Simulation summary

When Ga3ZnCa2 [Cm, No. 8] (species: N2) is calculated with DFT-r2SCAN, the −ΔE_rxn for N2 uptake is 2.51 eV per molecule and the N2 uptake by weight in the first reaction step is 1.2 %.